Calculated properties

Crystal & Space group & Theory & Remark & Formation enthalpy [eV atom⁻¹] & experimental value \\
\hline
MgCaSrP$_2$ & Cmc2$_1$ & PET-OMAD-S (machine-learned potential) & - & -1.09 & - \\
GaPd$_3$La$_2$As$_4$ & P$\bar{4}$m2 & r2SCAN & - & -0.90 & - \\
SrAl2Si2O8 & C2/c & r2SCAN+rVV10 & - & -3.29 & - \\
YSrBa$_2$S$_4$ & P2/m & r2SCAN+rVV10 & - & -2.40 & - \\
Zr$_3$Te$_2$Se & R32 & vdW-DF-C09 & - & -1.07 & - \\
ScRuNiGe2 & I-4m2 & r2SCAN & doubtful: it includes the strain energy of another functional's geometry & -0.58 & - \\
Mn5Si & R32 & TM & doubtful & -0.15 & - \\
InAuI$_4$ & I$\bar{4}$ & r2SCAN+rVV10 & - & -0.36 & - \\
Ga$_2$ZnHf & P4$_2$/mmc & r2SCAN & - & -0.42 & - \\
FeAc$_2$N$_3$ & Immm & r2SCAN & - & -1.02 & - \\
SiSe$_2$ & I$\bar{4}$2d & r2SCAN+rVV10 & - & -0.50 & SiSe2 (phase not stated): formation enthalpy = -177.6 kJ/mol (single crystal, 298.15 K, fluorine combustion calorimetry) \\
Zn$_2$Ag$_2$S$_3$ & F222 & r2SCAN+rVV10 & - & -0.49 & - \\